Simulation summary

Sb10S3 (space group R-3m)
functional: PBE+D3(BJ)
unit cell volume (hexagonal axes, Z = 3): 1053 Å³
volume per atom: 27.00 Å³

ordered Hf0.5Zr0.5MoN2 (space group Pmm2)
functional: r2SCAN meta-GGA
unit cell volume: 86.84 Å³
number of atoms in the cell: 8

Zn9Ir4Y11 (space group Cmmm)
functional: r2SCAN meta-GGA
unit cell volume: 1038 Å³
number of atoms in the cell: 48

Cr (space group Im-3m)
functional: DFT (PBE)
unit cell volume (2 atoms): 23.11 Å³

vacancy-ordered double perovskite Rb2SnCl6 (space group Fm-3m)
functional: DFT (PBEsol)
unit cell volume: 1029 Å³
number of formula units Z: 4

PtCo2TiSi5 (space group P3m1)
functional: DFT (PBEsol)
unit cell volume (Z = 1): 126.5 Å³

ZnCd2SSe2 (space group Cm)
functional: Stillinger-Weber (force field)
unit cell volume: 598.0 Å³
number of atoms in the cell: 24

V5Co (space group Cmmm)
functional: r2SCAN meta-GGA
unit cell volume (Z = 2): 150.7 Å³
volume per atom: 12.56 Å³